Simulation summary

| Compound | Space group | Method | Result |
|---|---|---|---|
| Sr3MgCd3La | I4/mmm, tetragonal | PET-MAD-S 1.6 (machine-learned potential) | volume of the conventional unit cell 1040 Å³; number of formula units Z 4 |
| ordered MgS0.5Se0.5 | I41/amd, tetragonal | MACE-MPA-0 (machine-learned potential) | cell volume (16 atoms) 308.5 Å³; volume per atom 19.28 Å³ |